{"formula": "SnGe3Te4", "sg": "R-3m", "xc": "HSE12", "calculated band gap Eg [eV]": 0.44}
{"formula": "VPd₅Au₂", "sg": "#139", "xc": "r2SCAN", "logarithmic derivative of the magnetic moment with respect to volume": 1.79, "bulk modulus [GPa]": 174}
{"formula": "InGaB₂Sb₄", "sg": "#38", "xc": "PBEsol", "E_form [eV/atom]": 0.35}
{"formula": "LaIrP", "sg": "#109", "xc": "PBEsol+SOC", "plasma frequency [eV]": 2.9, "Fermi-surface rms of the electron group velocity [×10⁶ m/s]": 0.32, "logarithmic average phonon frequency ω_log [meV]": 13, "root-mean-square phonon energy ħω_2 weighted by electron–phonon coupling [meV]": 17, "EPC constant λ × second moment of the phonon energy ⟨ω²⟩ [meV²]": 270, "phonon energy at 50% of the integrated e-ph coupling strength λ [meV]": 12}
{"formula": "A15 Ta₃Au", "sg": "#223", "xc": "r2SCAN", "electronic DOS at the Fermi energy [per eV per atom]": 1.47}
{"formula": "La₅Sn₃", "sg": "#193", "xc": "r2SCAN", "thermal expansion coefficient along the a axis at room temperature [10⁻⁶/K]": 5.8, "axial thermal expansivity (1/b)(db/dT) at room temperature [10⁻⁶/K]": 5.8, "lattice thermal expansion coefficient (1/c)(dc/dT) at room temperature [10⁻⁶/K]": 17.9}
{"formula": "Ga2O3", "case": "Si migration by the vacancy mechanism, β-phase, on Ga's site, paired with a vacancy of Ga, charge -2", "xc": "RPA+ on r2SCAN's orbitals", "remark": "r2SCAN's barrier changed by +0.40 eV from the smaller supercell to the larger, so it may not be converged in the cell's size; this method missed its lab check", "migration energy within the (1 0 0) plane [eV]": 3.16}
{"formula": "La₂Ir₄AuSn₃", "sg": "#115", "xc": "r2SCAN", "interband ε2 at 0.5 eV": 62, "interband ε2 at 0.75 eV": 35, "interband ε2 at 1 eV": 32, "interband ε2 at 1.25 eV": 32, "interband ε2 at 1.5 eV": 27, "interband ε2 at 2 eV": 16}
{"formula": "La8Si5Sb", "sg": "I-4", "xc": "r2SCAN", "shear modulus of elasticity [GPa]": 29.3, "elastic modulus (E) [GPa]": 74.1, "Poisson's ratio": 0.27, "mass per unit volume [g cm⁻³]": 5.47, "bulk modulus [GPa]": 52.6, "AU": 0.15}
{"formula": "monoclinic SrSiO₃(100)/cubic TbN(100) interface, fit 2", "xc": "r2SCAN+rVV10", "work of separation per unit area [J m-2]": 0.676, "shortest film–substrate distance [angstrom]": 2.39, "interface dipole [eV]": -1.44}
{"formula": "Au₅Ge", "sg": "#5", "xc": "r2SCAN", "electronic DOS at the Fermi energy [per eV per atom]": 0.27}
{"formula": "Cu2Al2Te3S", "sg": "C2", "xc": "r2SCAN+rVV10", "E_form [eV/atom]": -0.51}